Calculated properties

crystal, symmetry, method, result
Mo2Hf, No. 139, DFT (r2SCAN), electric field gradient (EFG) V_zz at hafnium nuclei -4.69 ×10²¹ V/m²; EFG asymmetry (Hf) 0.00; abs(C_Q) for Hf 382 MHz; highest zero-field quadrupole resonance frequency of the Hf nuclei 81.9 MHz; electric field gradient (EFG) V_zz at molybdenum nuclei 2.50 ×10²¹ V/m²; EFG asymmetry (Mo) 0.00
InKCs2As2, No. 72, r2SCAN+rVV10, electric field gradient (EFG) V_zz at arsenic nuclei -16.2 ×10²¹ V/m²; EFG asymmetry (As) 0.06; abs(C_Q) for As 122 MHz; highest zero-field quadrupole resonance frequency of the As nuclei 61.1 MHz
PtPd8As2, No. 12, DFT (r2SCAN), electric field gradient (EFG) V_zz at arsenic nuclei -4.40 ×10²¹ V/m²; EFG asymmetry (As) 0.60; abs(C_Q) for As 33.1 MHz; highest zero-field quadrupole resonance frequency of the As nuclei 17.5 MHz
ZrSc3As4, No. 65, DFT (r2SCAN), electric field gradient (EFG) V_zz at zirconium nuclei 0.77 ×10²¹ V/m²; EFG asymmetry (Zr) 0.34; abs(C_Q) for Zr 3.29 MHz; highest zero-field quadrupole resonance frequency of the Zr nuclei 0.964 MHz
PtAgLiF6, No. 163, DFT (r2SCAN), electric field gradient (EFG) V_zz at fluorine nuclei 20.8 ×10²¹ V/m²; EFG asymmetry (F) 0.23
InNb2Ta, No. 123, DFT (r2SCAN), electric field gradient (EFG) V_zz at tantalum nuclei 19.6 ×10²¹ V/m²; EFG asymmetry (Ta) 0.00; abs(C_Q) for Ta 1501 MHz; highest zero-field quadrupole resonance frequency of the Ta nuclei 322 MHz; electric field gradient (EFG) V_zz at niobium nuclei -1.49 ×10²¹ V/m²; EFG asymmetry (Nb) 0.00
NiAs-type chromium monotelluride, -, DFT (r2SCAN), electric field gradient (EFG) V_zz at chromium nuclei -0.16 ×10²¹ V/m²; EFG asymmetry (Cr) 0.12; abs(C_Q) for Cr 0.563 MHz; highest zero-field quadrupole resonance frequency of the Cr nuclei 0.282 MHz; electric field gradient (EFG) V_zz at tellurium nuclei -3.12 ×10²¹ V/m²; EFG asymmetry (Te) 0.00
PaHSeCl, No. 160, r2SCAN+rVV10, electric field gradient (EFG) V_zz at hydrogen nuclei -0.50 ×10²¹ V/m²; EFG asymmetry (H) 0.00; abs(C_Q) for H 0.035 MHz; highest zero-field quadrupole resonance frequency of the H nuclei 0.026 MHz; electric field gradient (EFG) V_zz at selenium nuclei 2.01 ×10²¹ V/m²; EFG asymmetry (Se) 0.00
Zr4EuLa3O14, No. 166, DFT (r2SCAN), electric field gradient (EFG) V_zz at lanthanum nuclei -13.9 ×10²¹ V/m²; EFG asymmetry (La) 0.06; abs(C_Q) for La 69.2 MHz; highest zero-field quadrupole resonance frequency of the La nuclei 14.8 MHz
Zn2PtLa, No. 63, DFT (r2SCAN), electric field gradient (EFG) V_zz at lanthanum nuclei 8.33 ×10²¹ V/m²; abs(C_Q) for La 41.5 MHz; highest zero-field quadrupole resonance frequency of the La nuclei 8.87 MHz; EFG asymmetry (Zn) 1
Ba3ZnRu2O9, P63/mmc, DFT (r2SCAN), electric field gradient (EFG) V_zz at zinc nuclei 0.61 ×10²¹ V/m²; EFG asymmetry (Zn) 0.00; abs(C_Q) for Zn 1.79 MHz; highest zero-field quadrupole resonance frequency of the Zn nuclei 0.538 MHz; electric field gradient (EFG) V_zz at ruthenium nuclei -0.60 ×10²¹ V/m²; EFG asymmetry (Ru) 0.00
Pt2EuLaGe4, No. 38, DFT (r2SCAN), electric field gradient (EFG) V_zz at lanthanum nuclei 3.75 ×10²¹ V/m²; EFG asymmetry (La) 0.08; abs(C_Q) for La 18.7 MHz; highest zero-field quadrupole resonance frequency of the La nuclei 4.00 MHz; electric field gradient (EFG) V_zz at europium nuclei 4.27 ×10²¹ V/m²